First-principles data

Formula	Space group	Theory	Remark	Formation enthalpy [eV atom⁻¹]	measured
germanium(IV) oxide (GeO2)	Cc	r²SCAN	-	-1.8	GeO2 (phase not stated): formation enthalpy = -580 kJ/mol (298 K)
Ta2O4TeI	Cm	r²SCAN	-	-2.3	-
1T-PdSe2	P-3m1	PBEsol	-	-0.3	-
C15 ScAl2	Fd-3m	r²SCAN	doubtful: it includes the strain energy of another functional's geometry	-0.5	formation enthalpy = -141.6 kJ/mol (reaction calorimetry)
ThMnCuGe2	Cmme	r²SCAN	-	-0.5	-
RbSc2SbS5	Fmmm	r²SCAN	-	-1.6	-
W2CoNi	Pmmm	PBEsol	-	0.0	-
Rb3RhO3	Cmcm	r²SCAN	-	-1.1	-